Computed values

At the DFT-HSE06 level, ordered Al0.5Ga1.5NSb (space group P3m1) shows a cell volume (8 atoms) of 146.3 Å³ and a volume per atom of 18.29 Å³.
According to PET-OMat-S (machine-learned potential), CoNi3Ge2Si2 (space group Pm) has a cell volume of 102.1 Å³ and a number of formula units Z of 1.